DFT results

When CuIn2AsTe2 (I-4m2) (at 600 K) is calculated with r2SCAN+rVV10, the a-axis lattice thermal conductivity is 4.2 W/(m K), the lattice thermal conductivity along the b axis is 4.2 W/(m K) and the κph ∥ c is 2.9 W/(m K). We ran DFT (LDA) on AuMnS2 (P2/c) and found that its net spin moment is 0.50 μB/atom. We ran hybrid DFT (HSE06) on a substitutional vanadium impurity at the tungsten site in WSeS (tungsten sulfoselenide) (P-3m1) and found that its (0/-1) charge transition level above the VBM is 0.32 eV and its (0/-1) charge transition level below the CBM is 1.07 eV. When magnesium heptaboride (011) covered by trigonal silica(10-10) is calculated with r2SCAN+rVV10 with HSE06 band edges, the valence-band offset (SiO2 minus MgB7) is -3.40 eV and the conduction-band offset (SiO2 minus MgB7) is 2.31 eV. We ran hybrid DFT (HSE06) on Sr2PtZn (R3m) and found that its frequency of the lowest Γ-point optical mode (negative values denote imaginary frequencies) is 72.86 cm-1. We ran DFT (r2SCAN) on W2Mo5 (R-3m) and found that its modulus of rigidity is 138 GPa, its modulus of elasticity is 356 GPa, its Poisson ratio (ν) is 0.29, its D_calc is 12.8 g/cm³, its bulk modulus under hydrostatic loading is 286 GPa and its universal anisotropy index A^U is 0.16. We ran DFT (r2SCAN) on Mg5AgAu2In2 (P4/mbm) and found that its colour parameter L* is 94, its CIELAB red-green coordinate a* is 0.00, its CIELAB yellow-blue coordinate b* is 1 and its colour coordinate C* (CIELAB) is 1. We ran r2SCAN+rVV10 shifted to the HSE06 gap on NaSnP (P63mc) and found that its theoretical optical absorption onset relative to Eg is 0.86 eV, its threshold energy for direct absorption of 10 per micrometer is 2.47 eV, its α_dir(589 nm) is 2.5 per μm and its η_max of an ideal 0.5 μm thick solar cell (direct transitions only) is 11.3 %. When CH4N8O4 (Pc) is calculated with r2SCAN+rVV10, the E_hull is 574 meV/atom, the cohesive energy of the solid is 4.00 eV per atom and the D_calc is 1.94 g/cm³. When LaAg2GaGe (P4/nmm) is calculated with DFT (r2SCAN), the Ag–Ge nearest-neighbor distance is 2.53 angstrom, the Ag–Ga nearest-neighbor distance is 2.61 angstrom and the La–Ge nearest-neighbor distance is 3.30 angstrom. We ran DFT (r2SCAN) on a random alloy of Pt1.5Sc1.5In (Pm) (remark: The cell didn't keep the structure that is given, since its atoms moved up to 3.9 Å from their sites and it was strained by 8%, so its values are those of a distorted form) and found that its formation energy is -0.86 eV per atom. When YGaSe3 (Pnma) is calculated with DFT-PBEsol, the cell volume per atom is 22.3 Å³/atom. We ran DFT (r2SCAN) on Ag5InSn (P4/mmm) and found that its density of states at the Fermi energy including spin-orbit interaction is 0.34 per eV per atom. We ran r2SCAN+rVV10 on I41md TaP(001) on I41md NbP(001), fit 2 and found that its shortest film–substrate distance is 2.73 angstrom. We ran r2SCAN+rVV10 on TlAgUSe4 (P-1) and found that its U 5f orbital occupancy per atom is 2.9, its occupied U 5f band centre relative to EF is -0.95 eV, its Se 4p orbital occupancy per atom is 4.3 and its occupied Se 4p band centre relative to EF is -2.72 eV. We ran r2SCAN + spin-orbit coupling on electrons in Sr2La2MgTi3O12 (P1) and found that its S at carrier concentration 1e+18 cm⁻³ and T = 300 K is -566 μV K⁻¹, its S at carrier concentration 1e+19 cm⁻³ and T = 300 K is -368 μV K⁻¹, its S at carrier concentration 1e+20 cm⁻³ and T = 300 K is -170 μV K⁻¹ and its S at carrier concentration 1e+21 cm⁻³ and T = 300 K is -27 μV K⁻¹. We ran DFT (r2SCAN) on a neutral sulfur vacancy defect (v_S) in ordered MgSe0.8S0.2 (Immm) (sulfur-rich environment) and found that its defect formation energy without geometry optimisation is 4.82 eV and its total moment difference (final − initial) is 0.0 μB. We ran DFT (r2SCAN) on SrPdPt2Ga4 (R-3m) and found that its strontium electric field gradient (Vzz) is 1.17 ×10²¹ V/m², its EFG asymmetry parameter η at the Sr site is 0.00, its Sr quadrupolar coupling constant CQ (absolute value) is 8.62 MHz, its highest NQR transition frequency for Sr is 1.44 MHz and its EFG asymmetry parameter η at the Pd site is 0.00. We ran first-order quasi-harmonic phonons in HSE06 (with r2SCAN's k-mesh correction) on Zr4GaC2 (Cmcm) and found that its mean atomic volume at room temperature from the HSE06 hybrid functional with lattice vibrations included is 16.47 Å³/atom and its fraction of the positive contribution to thermal expansion canceled by modes with negative Grüneisen parameters at room temperature (HSE06) is 0.00 %. We ran SevenNet-0 (machine-learned potential) on Er2B3C2 (Cmmm) and found that its bulk modulus is 131 GPa. We ran DFT (r2SCAN) on Ti2VCoIr2Al2 (P-4m2) and found that its magnitude of the V spin magnetic moment with spin-orbit coupling is 2.10 μB, its magnitude of the Co spin magnetic moment with spin-orbit coupling is 1.47 μB and its total spin magnetization with SOC is 4.01 μB per formula unit. We ran hybrid DFT (HSE06) on ZnSiO3 (zinc metasilicate) (Amm2) and found that its average electron effective mass is 0.43 mₑ. We ran DFT (r2SCAN) on YPt4In6 (I-42m) and found that its C_abs/V of a small sphere in water (400–700 nm) is 10 μm²/μm³ and its C_abs/V of a small sphere in water (700–1350 nm) is 4.1 μm²/μm³. We ran DFT (r2SCAN) on Fe2NiAl (P4/mmm) and found that its spectral width of the hyperbolic regime is 0.00 eV and its ⟨ε2^inter⟩ (800–2500 nm) is 43. We ran rVV10 on PdSe2Br2Cl4 (P-1) (at 6 GPa) (remark: doubtful: the cells may differ in a second way, such as a distortion that only some of them made, so their differences needn't come from the stated change) and found that its frequency of the lowest Γ-point optical mode (negative values denote imaginary frequencies) is 46.61 cm-1. We ran r2SCAN+rVV10 with HSE06 band edges on an yttrium vacancy defect (v_Y) in Ba2YAlSe5 (P-1) and found that its unpaired electron number in the q = +1 state is 0.00, its unpaired electron number in the q = -1 state is 0.00, its unpaired electron number in the q = -2 state is 1 and its unpaired electron number in the q = -3 state is 0.00. We ran DFT (r2SCAN) on AuScS2 (R3m) and found that its energy separation between the two highest valence bands is 0.00 eV. We ran DFT (r2SCAN) on BaPt4Sn12 (Im-3) and found that its bare plasma frequency ωpl is 3.13 eV, its Fermi-surface rms average of vF is 4.70 ×10⁵ m/s and its ρλ is 26.8 ×10⁻¹⁶ Ω m². We ran DFT (r2SCAN) on Ca2GaGe2 (P4/mbm) and found that its shortest Ge–Ge bond length is 2.54 angstrom, its Ga–Ge nearest-neighbor distance is 2.77 angstrom and its Ca–Ge nearest-neighbor distance is 3.01 angstrom. When TlInHfF6 (P4_2nm) is calculated with DFT (r2SCAN), the theoretical energy gap is 3.87 eV. When Mg2HgCdS4 (Pc) is calculated with r2SCAN+rVV10, the formation energy is -1.07 eV per atom. We ran r2SCAN+rVV10 with HSE06 band edges on potassium chloride (100) covered by yttrium platinum antimonide (100), lattice match 2 and found that its valence-band offset (YPtSb minus KCl) is 5.55 eV and its conduction-band offset (YPtSb minus KCl) is -0.397 eV.